Computed values

Crystal & Symmetry & System & observed & Method & Remark & Result \\
\hline
F11 Zn1 Zr2 & C2/c, #15 & - & - & HSE & - & calculated smallest direct band-gap energy Eg,dir 2.25 eV \\
Cd2 S1 Se1 & Pmm2, #25 & - & - & Stillinger-Weber (force field) & - & cell volume per atom 26.2 Å³/atom \\
scheelite CaWO4 & - & H_{i}, in the growth that favours it most & - & r²SCAN with HSE06 band edges & further charges may be stable & formation energy (charge +1, Fermi level at VBM) -1.80 eV; formation energy (charge 0, Fermi level at VBM) 2.42 eV; formation energy (charge -1, Fermi level at VBM) 6.54 eV \\
Pd1 Si1 & Cmcm, #63 & - & Pd1 Si1 (B31, Pnma): band gap = 0 eV (a metal, no gap) & r²SCAN-L & - & calculated band-gap energy 0.00 eV \\
CsBaBr3 & Pnma & on the lattice of CsPbBr3 & - & PET-OMat-S (machine-learned potential) & - & lowest optical phonon frequency at Γ (imaginary shown as negative) 15.09 1/cm \\
Pb1 Se1 & P6_3mc, #186 & - & - & HSE06 + SOC & - & Seebeck coefficient Sa of the undoped material at 300 K 75 uV/K; Seebeck coefficient Sa of the undoped material at 600 K -13 uV/K; Seebeck coefficient Sa of the undoped material at 900 K -43 uV/K; intrinsic Seebeck coefficient along the c axis at 300 K 37 uV/K; intrinsic Seebeck coefficient along the c axis at 600 K -24 uV/K; intrinsic Seebeck coefficient along the c axis at 900 K -30 uV/K \\
As2 In5 N2 P1(11-20) surface & R3m, #160 & 3.9 Å film & - & PET-OMAD-S (machine-learned potential) & - & surface energy 0.38 J/m2 \\
Al5 Rh1 & I4/mcm, #140 & - & - & r²SCAN & - & mean imaginary part of the interband dielectric function from 800 to 2500 nm 33 \\
Hf1 In1 Zr1 & P4/nmm, #129 & -1.2% biaxial strain in the (110) plane & - & PET-OMat-S (machine-learned potential) & - & lowest optical phonon frequency at Γ (imaginary shown as negative) 62.11 1/cm \\
Cl1 I5 Zr2 & Amm2, #38 & - & - & r²SCAN+rVV10 shifted to the HSE06 gap & - & index of refraction for a-polarized light (589 nm) 1.05; refractive index nb at 589 nm 2.38; refractive index along the c axis at 589 nm 2.27 \\
6H-SiC & P63mc & interstitial Si & - & r²SCAN with HSE06 band edges & further charges may be stable & emission bandwidth at 300 K for hole capture by a center of charge +3 0.31 eV \\
GaAl3Sb3As & Pmm2 & -1.5% biaxial strain in the (100) plane & - & SevenNet-l3i5 (machine-learned potential) & - & lowest optical phonon frequency at Γ (imaginary shown as negative) 56.00 1/cm \\
junction between Al0.125Ga0.875P and Al0.25Ga0.75P grown on GaP(001) & - & - & - & HSE06 + SOC & - & CBM of Al0.25Ga0.75P relative to Al0.125Ga0.875P -0.077 eV; VBM of Al0.125Ga0.875P relative to Al0.25Ga0.75P 0.073 eV; calculated energy gap of Al0.125Ga0.875P 2.230 eV; calculated energy gap of Al0.25Ga0.75P 2.226 eV \\
Ge1 Si1 Sn2 & I-42d, #122 & - & - & r²SCAN & - & u_rms of Sn along c at 298 K 0.096 Å; u_rms,⊥c(Sn, 298 K) 0.098 Å; u_rms of Ge along c at 298 K 0.097 Å; u_rms,⊥c(Ge, 298 K) 0.098 Å; u_rms of Si along c at 298 K 0.095 Å; u_rms,⊥c(Si, 298 K) 0.097 Å \\
F6 Fr2 K1 Sc1 & Fm-3m, #225 & - & - & r²SCAN & - & Pugh ratio (K/G) 2.02; vl 3.39 km/s; sound velocity vT (shear mode) 1.85 km/s; average sound velocity 2.06 km/s; Debye temp. 227 K; amorphous limit of the lattice thermal conductivity 0.54 W/m·K \\
In3 Ir1 Pt2 Y3 & P-62m, #189 & - & - & r²SCAN & - & bulk modulus B0 112 GPa \\